According to r²SCAN+U, monoclinic Fe₂HKO₁₂Se₄ (P2, no. 3) has an electron effective mass mn* (density of states) of 8.4 mₑ, a Nc at 300 K of 6.1e+20 cm⁻³, a separation between the lowest conduction band and the next one of the same spin of 0.00 eV, a spin splitting between the conduction band edges of 0.04 eV, an effective mass of holes of 6.9 mₑ and a valence band DOS mass of 4.8 mₑ.
At the r2SCAN level, monoclinic CuHf₂Li₃Se₆ (C2/m, no. 12) shows an electron effective mass mn* (density of states) of 0.97 mₑ, a Nc at 300 K of 2.4e+19 cm⁻³, a gap to the next-higher conduction band of 0.46 eV, an effective mass of holes of 0.62 mₑ, a valence band DOS mass of 0.60 mₑ and a 300 K effective density of valence-band states NV of 1.2e+19 cm⁻³.
According to r²SCAN+rVV10, orthorhombic Cs₂Mn₃S₄ (C222, no. 21) has an electron effective mass mn* (density of states) of 1.9 mₑ, a Nc at 300 K of 6.6e+19 cm⁻³, a separation between the lowest conduction band and the next one of the same spin of 0.15 eV, a spin splitting between the conduction band edges of 0.17 eV, an effective mass of holes of 1.9 mₑ and a valence band DOS mass of 1.7 mₑ.
According to r2SCAN, AgCoS2 (P63/mmc) has an electron effective mass mn* (density of states) of 1.6 mₑ, a Nc at 300 K of 5e+19 cm⁻³, a gap to the next-higher conduction band of 0.76 eV, an effective mass of holes of 2.2 mₑ, a valence band DOS mass of 5.1 mₑ and a 300 K effective density of valence-band states NV of 2.9e+20 cm⁻³.